First-principles data

ScTe2 in Cmcm by r2SCAN+rVV10 -> Sc 3d PDOS at EF (states/eV/Sc atom) 0.20, Te 5s PDOS at EF (states/eV/Te atom) 0.013, Te 5p PDOS at EF (states/eV/Te atom) 0.17
CaY2MgO in P4/mmm by r2SCAN -> Ca 3d PDOS at EF (states/eV/Ca atom) 0.75, Y 4d PDOS at EF (states/eV/Y atom) 1.33, O 2p PDOS at EF (states/eV/O atom) 0.015
Sr5ZnIn4 in P4/mmm by r2SCAN -> Sr 4d PDOS at EF (states/eV/Sr atom) 0.46, Zn 3d PDOS at EF (states/eV/Zn atom) 0.004, In 5s PDOS at EF (states/eV/In atom) 0.041, In 5p PDOS at EF (states/eV/In atom) 0.62
SrAgAuIn in R3m by r2SCAN -> Sr 4d PDOS at EF (states/eV/Sr atom) 0.40, Ag 4d PDOS at EF (states/eV/Ag atom) 0.051, Au 5d PDOS at EF (states/eV/Au atom) 0.086, In 5s PDOS at EF (states/eV/In atom) 0.054, In 5p PDOS at EF (states/eV/In atom) 0.85
Pd2BiAs in R-3m by r2SCAN -> Pd 4d PDOS at EF (states/eV/Pd atom) 0.26, Bi 6s PDOS at EF (states/eV/Bi atom) 0.020, Bi 6p PDOS at EF (states/eV/Bi atom) 0.37, As 4s PDOS at EF (states/eV/As atom) 0.040, As 4p PDOS at EF (states/eV/As atom) 0.55
TbTi2Ga4 in I4/mmm by r2SCAN -> Tb 5d PDOS at EF (states/eV/Tb atom) 0.45, Ti 3d PDOS at EF (states/eV/Ti atom) 1.06, Ga 4s PDOS at EF (states/eV/Ga atom) 0.019, Ga 4p PDOS at EF (states/eV/Ga atom) 0.20
SrRhAsF in P4/nmm by r2SCAN -> Sr 4d PDOS at EF (states/eV/Sr atom) 0.16, Rh 4d PDOS at EF (states/eV/Rh atom) 0.64, As 4s PDOS at EF (states/eV/As atom) 0.006, As 4p PDOS at EF (states/eV/As atom) 0.40, F 2p PDOS at EF (states/eV/F atom) 0.010
NiPdSi in P-62m by r2SCAN -> Ni 3d PDOS at EF (states/eV/Ni atom) 0.22, Pd 4d PDOS at EF (states/eV/Pd atom) 0.12, Si 3p PDOS at EF (states/eV/Si atom) 0.24
YTi2Sn in Cmcm by r2SCAN -> Y 4d PDOS at EF (states/eV/Y atom) 0.65, Ti 3d PDOS at EF (states/eV/Ti atom) 0.47, Sn 5s PDOS at EF (states/eV/Sn atom) 0.004, Sn 5p PDOS at EF (states/eV/Sn atom) 0.16
Ir2AgSn4 in R-3m by r2SCAN -> Ir 5d PDOS at EF (states/eV/Ir atom) 0.40, Ag 4d PDOS at EF (states/eV/Ag atom) 0.062, Sn 5s PDOS at EF (states/eV/Sn atom) 0.069, Sn 5p PDOS at EF (states/eV/Sn atom) 0.36
Tb3Au3Ga8 in Immm by r2SCAN -> Tb 5d PDOS at EF (states/eV/Tb atom) 0.47, Au 5d PDOS at EF (states/eV/Au atom) 0.084, Ga 4s PDOS at EF (states/eV/Ga atom) 0.041, Ga 4p PDOS at EF (states/eV/Ga atom) 0.11
Sc3Co2 in P-3m1 by r2SCAN -> Sc 3d PDOS at EF (states/eV/Sc atom) 0.61, Co 3d PDOS at EF (states/eV/Co atom) 0.34
orthorhombic Ba2TmCu3O7 by r2SCAN -> Ba 5d PDOS at EF (states/eV/Ba atom) 0.015, Tm 5d PDOS at EF (states/eV/Tm atom) 0.009, Cu 3d PDOS at EF (states/eV/Cu atom) 0.32, O 2p PDOS at EF (states/eV/O atom) 0.18
V2W3Cr4 in P-3m1 by r2SCAN -> V 3d PDOS at EF (states/eV/V atom) 0.50, W 5d PDOS at EF (states/eV/W atom) 0.29, Cr 3d PDOS at EF (states/eV/Cr atom) 0.42
Ni4Si in I4/m by r2SCAN -> Ni 3d PDOS at EF (states/eV/Ni atom) 0.96, Si 3p PDOS at EF (states/eV/Si atom) 0.25
La4OsRhCl2 in P2/m by r2SCAN+rVV10 -> La 5d PDOS at EF (states/eV/La atom) 0.54, La 4f PDOS at EF (states/eV/La atom) 0.039, Os 5d PDOS at EF (states/eV/Os atom) 0.079, Rh 4d PDOS at EF (states/eV/Rh atom) 0.058, Cl 3p PDOS at EF (states/eV/Cl atom) 0.038
TlPbIrO4 in Imma by r2SCAN -> Tl 6s PDOS at EF (states/eV/Tl atom) 0.033, Tl 6p PDOS at EF (states/eV/Tl atom) 0.028, Pb 6s PDOS at EF (states/eV/Pb atom) 0.015, Pb 6p PDOS at EF (states/eV/Pb atom) 0.030, Ir 5d PDOS at EF (states/eV/Ir atom) 0.35, O 2p PDOS at EF (states/eV/O atom) 0.073
La6In5Ga in Cmmm by r2SCAN -> La 5d PDOS at EF (states/eV/La atom) 0.56, La 4f PDOS at EF (states/eV/La atom) 0.056, In 5s PDOS at EF (states/eV/In atom) 0.034, In 5p PDOS at EF (states/eV/In atom) 0.20, Ga 4s PDOS at EF (states/eV/Ga atom) 0.035, Ga 4p PDOS at EF (states/eV/Ga atom) 0.23
La5AsS4 in I4/mmm by r2SCAN+rVV10 -> La 5d PDOS at EF (states/eV/La atom) 0.66, La 4f PDOS at EF (states/eV/La atom) 0.16, As 4s PDOS at EF (states/eV/As atom) 0.002, As 4p PDOS at EF (states/eV/As atom) 0.079, S 3p PDOS at EF (states/eV/S atom) 0.057
TiRu3Ga2 in P4/mmm by r2SCAN -> Ti 3d PDOS at EF (states/eV/Ti atom) 0.22, Ru 4d PDOS at EF (states/eV/Ru atom) 1.05, Ga 4s PDOS at EF (states/eV/Ga atom) 0.011, Ga 4p PDOS at EF (states/eV/Ga atom) 0.14
CaBi in P4/mmm by r2SCAN+rVV10 -> Ca 3d PDOS at EF (states/eV/Ca atom) 0.16, Bi 6s PDOS at EF (states/eV/Bi atom) 0.018, Bi 6p PDOS at EF (states/eV/Bi atom) 0.44
Ce2Co12P7 in P-6 by r2SCAN -> Ce 5d PDOS at EF (states/eV/Ce atom) 0.31, Ce 4f PDOS at EF (states/eV/Ce atom) 0.55, Co 3d PDOS at EF (states/eV/Co atom) 0.46, P 3p PDOS at EF (states/eV/P atom) 0.19
LaRh2Zn9 in I41/amd by r2SCAN -> La 5d PDOS at EF (states/eV/La atom) 1.02, La 4f PDOS at EF (states/eV/La atom) 0.14, Rh 4d PDOS at EF (states/eV/Rh atom) 0.50, Zn 3d PDOS at EF (states/eV/Zn atom) 0.010
Mg4Pd in I41/a by r2SCAN -> Pd 4d PDOS at EF (states/eV/Pd atom) 0.073